## Hg5AgPd6 [P2/m]
r²SCAN+rVV10 results
net moment: 0.00 μB/formula unit

## Mn2Pt3 [I4/mmm]
WC results
remark: not the ground state
net moment: 8.60 μB/formula unit

## MoBr2Cl2 [C2/m]
MS2 results
remark: other calculations of this phase find no net moment
net moment: 1.0 μB/formula unit

## W2GeSi3 [P4mm]
r2SCAN results
net moment: 0.00 μB/formula unit

## YMgIn3SnN6 [P21]
r2SCAN results
net moment: 0.00 μB/formula unit

## B20 manganese silicide
PBE results
net moment: 0.96 μB/formula unit

## In3Mg9Sr [C2/m]
r2SCAN results
net moment: 0.00 μB/formula unit

## CuHg2InS4 [I-4]
r2SCAN results
net moment: 0.00 μB/formula unit